Calculated properties

harmonic phonons (r2SCAN+U, with PBEsol+U's Born charges) predicts that galaxite (manganese aluminum oxide) (MnAl2O4) (element: Al) has an ω_upper/ω_lower of the lowest-lying phonon gap (r2SCAN+U, 1 if none) of 1, a r2SCAN+U ZPE of 81.6 meV atom⁻¹, a vibrational entropy at 298 K (r2SCAN+U) of 93.8 J/(mol K), a r2SCAN+U harmonic constant-volume heat capacity at 298 K of 120.4 J/(mol K), an average vibrational frequency of Al atoms (r2SCAN+U) of 415 cm⁻¹ and an Al mean force constant ⟨F⟩ from r2SCAN+U of 309 N/m. In experiments on it, the standard entropy is 103.8 J/(mol K) (cubic, 298 K) and the heat capacity is 124.63 J/(mol K) (298 K).

harmonic phonons (r2SCAN+U, with PBEsol+U's Born charges) gives pyrochlore Gd₂Mn₂O₇ an ω_upper/ω_lower of the lowest-lying phonon gap (r2SCAN+U, 1 if none) of 1.02, a r2SCAN+U ZPE of 67.8 meV atom⁻¹, a vibrational entropy at 298 K (r2SCAN+U) of 202 J/(mol K) and a r2SCAN+U harmonic constant-volume heat capacity at 298 K of 208 J/(mol K).

harmonic phonons (r2SCAN+U, with PBEsol+U's Born charges) predicts that monoclinic Li₃Ti₂O₅ (C2/m, No. 12) has an ω_upper/ω_lower of the lowest-lying phonon gap (r2SCAN+U, 1 if none) of 1, a r2SCAN+U ZPE of 72.0 meV atom⁻¹, a vibrational entropy at 298 K (r2SCAN+U) of 151 J/(mol K), a r2SCAN+U harmonic constant-volume heat capacity at 298 K of 186 J/(mol K) and a r2SCAN+U lattice heat capacity per unit volume at 298 K in the harmonic approximation of 3.52 MJ/(m³·K).

harmonic phonons (r2SCAN+U+rVV10, with PBEsol+U's Born charges) predicts that monoclinic CuNi₂O₃ (C2/m, No. 12) has an ω_upper/ω_lower of the lowest-lying phonon gap (r2SCAN+U, 1 if none) of 1, a r2SCAN+U ZPE of 60.6 meV atom⁻¹, a vibrational entropy at 298 K (r2SCAN+U) of 114.6 J/(mol K), a r2SCAN+U harmonic constant-volume heat capacity at 298 K of 120.0 J/(mol K) and a harmonic volumetric heat capacity at 298 K (dispersion-corrected r2SCAN+U) of 3.58 MJ/(m³·K).

r2SCAN+U, harmonic predicts that PbTi2O5 (Pmmn) has an ω_upper/ω_lower of the lowest-lying phonon gap (r2SCAN+U, 1 if none) of 1.11, a r2SCAN+U ZPE of 65.2 meV atom⁻¹ and a vibrational entropy at 298 K (r2SCAN+U) of 177.6 J/(mol K).

harmonic phonons (r2SCAN+U, with PBEsol+U's Born charges) predicts that monoclinic SrFeTeO₆ (C2, No. 5) has an ω_upper/ω_lower of the lowest-lying phonon gap (r2SCAN+U, 1 if none) of 1.03, a r2SCAN+U ZPE of 68.4 meV atom⁻¹, a vibrational entropy at 298 K (r2SCAN+U) of 176.4 J/(mol K) and a r2SCAN+U harmonic constant-volume heat capacity at 298 K of 168.3 J/(mol K).

harmonic phonons (r2SCAN+U, with PBEsol+U's Born charges) gives monoclinic BaMn₂Si₂O₇ (C2/c, No. 15) an ω_upper/ω_lower of the lowest-lying phonon gap (r2SCAN+U, 1 if none) of 1.07, a r2SCAN+U ZPE of 76.6 meV atom⁻¹, a vibrational entropy at 298 K (r2SCAN+U) of 245 J/(mol K) and a r2SCAN+U harmonic constant-volume heat capacity at 298 K of 214 J/(mol K).

r2SCAN+U, harmonic predicts that Ba2CaCrO6 (Fm-3m) has an ω_upper/ω_lower of the lowest-lying phonon gap (r2SCAN+U, 1 if none) of 1.12, a r2SCAN+U ZPE of 53.9 meV atom⁻¹ and a vibrational entropy at 298 K (r2SCAN+U) of 250 J/(mol K).

r2SCAN+U, harmonic predicts that orthorhombic lithium metatitanate (Li2TiO3) (Imm2, No. 44) has an ω_upper/ω_lower of the lowest-lying phonon gap (r2SCAN+U, 1 if none) of 1, a r2SCAN+U ZPE of 74.0 meV atom⁻¹, a vibrational entropy at 298 K (r2SCAN+U) of 87.6 J/(mol K) and a r2SCAN+U lattice heat capacity per unit volume at 298 K in the harmonic approximation of 3.53 MJ/(m³·K). When Li2TiO3 (A) is measured, the standard entropy is 91.76 J/(mol K) (298 K).

harmonic phonons (r2SCAN+U, with PBEsol+U's Born charges) gives monoclinic Sr₂Co(BO₃)₂ (C2/m, No. 12) an ω_upper/ω_lower of the lowest-lying phonon gap (r2SCAN+U, 1 if none) of 1.41, a r2SCAN+U ZPE of 85.6 meV atom⁻¹, a vibrational entropy at 298 K (r2SCAN+U) of 206 J/(mol K) and a r2SCAN+U harmonic constant-volume heat capacity at 298 K of 189 J/(mol K).

harmonic phonons (r2SCAN+U, with PBEsol+U's Born charges) gives monoclinic BaMn₂O₄ (P2₁/c, No. 14) an ω_upper/ω_lower of the lowest-lying phonon gap (r2SCAN+U, 1 if none) of 1, a r2SCAN+U ZPE of 61.1 meV atom⁻¹, a vibrational entropy at 298 K (r2SCAN+U) of 151.2 J/(mol K) and a r2SCAN+U harmonic constant-volume heat capacity at 298 K of 137.9 J/(mol K).

harmonic phonons (r2SCAN+U, with PBEsol+U's Born charges) gives Sc3VO6 (R-3) an ω_upper/ω_lower of the lowest-lying phonon gap (r2SCAN+U, 1 if none) of 1.02, a r2SCAN+U ZPE of 69.1 meV atom⁻¹, a vibrational entropy at 298 K (r2SCAN+U) of 163 J/(mol K) and a r2SCAN+U harmonic constant-volume heat capacity at 298 K of 189 J/(mol K).

harmonic phonons (r2SCAN+U, with PBEsol+U's Born charges) gives rhombohedral NiSn(BO₃)₂ (R3̄, No. 148) (element: Sn) an ω_upper/ω_lower of the lowest-lying phonon gap (r2SCAN+U, 1 if none) of 1.06, a r2SCAN+U ZPE of 101.7 meV atom⁻¹, a vibrational entropy at 298 K (r2SCAN+U) of 134 J/(mol K), a r2SCAN+U harmonic constant-volume heat capacity at 298 K of 153 J/(mol K), an average vibrational frequency of Sn atoms (r2SCAN+U) of 209 cm⁻¹ and a Sn mean force constant ⟨F⟩ from r2SCAN+U of 421 N/m.

r2SCAN+U, harmonic gives orthorhombic CuPd₃O₄ (Pmna, No. 53) an ω_upper/ω_lower of the lowest-lying phonon gap (r2SCAN+U, 1 if none) of 1.15, a r2SCAN+U ZPE of 65.6 meV atom⁻¹ and a vibrational entropy at 298 K (r2SCAN+U) of 159.2 J/(mol K).

harmonic phonons (r2SCAN+U, with PBEsol+U's Born charges) predicts that pyrophanite (manganese(II) titanate) (MnTiO3) (R3̄, No. 148) has an ω_upper/ω_lower of the lowest-lying phonon gap (r2SCAN+U, 1 if none) of 1, a r2SCAN+U ZPE of 66.7 meV atom⁻¹, a vibrational entropy at 298 K (r2SCAN+U) of 90.0 J/(mol K) and a r2SCAN+U harmonic constant-volume heat capacity at 298 K of 95.5 J/(mol K). Experimentally, it has a standard entropy of 105.5 J/(mol K) (pyrophanite, 298 K) and a heat capacity of 23.86 cal/(mol K) (298 K).

harmonic phonons (r2SCAN+U, with PBEsol+U's Born charges) gives orthorhombic CuMnVO₄ (Cmcm, No. 63) (element: Cu) an ω_upper/ω_lower of the lowest-lying phonon gap (r2SCAN+U, 1 if none) of 1.46, a r2SCAN+U ZPE of 62.5 meV atom⁻¹, a vibrational entropy at 298 K (r2SCAN+U) of 162.4 J/(mol K), a r2SCAN+U harmonic constant-volume heat capacity at 298 K of 136.5 J/(mol K), an average vibrational frequency of Cu atoms (r2SCAN+U) of 104 cm⁻¹ and a Cu mean force constant ⟨F⟩ from r2SCAN+U of 69 N/m.